Simulation summary

compound & symmetry & theory & remark & result \\
\hline
monoclinic In3Se2S2 & C2/m & r2SCAN+D3(BJ) & - & volume of the unit cell 328.7 Å³; number of atoms in the cell 14 \\
monoclinic MgHgS2 & C2/c & DFT (PBEsol) & - & unit cell volume 339.6 Å³; number of formula units Z 4 \\
K4AgAuP2 & Cm & DFT (PBEsol) & - & cell volume V (Z = 6) 1307 Å³ \\
Nb2WVO8 & C2/m & DFT (PBE) & not the ground state & volume of the unit cell (24 atoms) 275.4 Å³ \\
monoclinic In4AlGaN6 & Cm & PET-OMat-S (machine-learned potential) & - & cell volume V 343.0 Å³; number of atoms in the cell 24; volume per atom 14.29 Å³ \\
orthorhombic CsZnTiOF5 & Imma & HSE06 hybrid DFT & - & unit cell volume 564.8 Å³; number of formula units Z 4 \\
monoclinic B12Ge2C & Cm & MACE-MPA-0 (machine-learned potential) & - & unit-cell volume 281.5 Å³; number of atoms in the cell 30; volume per atom 9.384 Å³ \\
DyTaO4 & P2/c & r2SCAN meta-GGA & - & unit cell volume (Z = 2) 146.4 Å³ \\
rhombohedral LiAuF6 (lithium hexafluoroaurate) & R-3 & r2SCAN meta-GGA & - & unit cell volume (hexagonal axes, Z = 3) 291.1 Å³; volume per atom 12.13 Å³ \\
Mg2Y3Tl & P-3m1 & HSE06 hybrid DFT & - & unit-cell volume 162.6 Å³; number of atoms in the cell 6 \\
tetragonal Nb2CrB2 & P4/mbm & MACE-MPA-0 (machine-learned potential) & - & unit cell volume 114.7 Å³; number of formula units Z 2 \\
cubic SnSiO4 & F-43m & DFT (PBEsol) & - & conventional cell volume 536.9 Å³; number of atoms in the cell 24; volume per atom 22.37 Å³ \\
SrCaMgAsSb & Cmc21 & PET-MAD-S 1.6 (machine-learned potential) & - & cell volume 588.5 Å³; number of formula units Z 4; volume per atom 29.42 Å³ \\
RbLiNbF6 & P-31c & r2SCAN meta-GGA & - & unit cell volume 304.4 Å³; number of formula units Z 2 \\
orthorhombic Ti2NbC3 & Immm & SevenNet-0 (machine-learned potential) & - & volume of the unit cell (Z = 2) 127.4 Å³ \\
orthorhombic Lu2InGaN4 & Amm2 & DFT-LDA & - & cell volume V 230.4 Å³; number of formula units Z 2; volume per atom 14.40 Å³ \\
tetragonal Rb2Mg2PAs & P4mm & PET-OMAD-S (machine-learned potential) & - & cell volume 162.8 Å³; number of formula units Z 1 \\
hexagonal Zr6Si2Al & P-62m & r2SCAN-L & - & volume of the unit cell 182.3 Å³; number of atoms in the cell 9 \\
monoclinic Sr3La2UAs6 & C2/m & r2SCAN+rVV10 & - & conventional cell volume (Z = 2) 695.8 Å³; volume per atom 28.99 Å³ \\
B2 nickel monoaluminide & - & MEAM (force field) & - & conventional cell volume (2 atoms) 23.81 Å³ \\
C2H5BrN6PbS & P21/c & r2SCAN+rVV10 & - & conventional cell volume 805.1 Å³; number of formula units Z 4; volume per atom 12.58 Å³ \\
rhombohedral InGa3Al4O12 & R3 & DFT (PBEsol) & - & cell volume (hexagonal axes) 562.9 Å³; number of formula units Z 3 \\
tetragonal Mn2FeSi & I4/mmm & DFT (PBEsol) & doubtful & unit cell volume (16 atoms) 170.6 Å³ \\
monoclinic Cu2GaBTe2Se2 & C2 & r2SCAN meta-GGA & - & volume of the unit cell 349.7 Å³; number of atoms in the cell 16; volume per atom 21.86 Å³ \\